Calculated properties

formula & symmetry & functional & energy of carbon adsorption with the revised Perdew–Burke–Ernzerhof (RPBE) functional [eV] \\
\hline
HfVAs (210) surface & Pnma, no. 62 & RPBE & 1.36 \\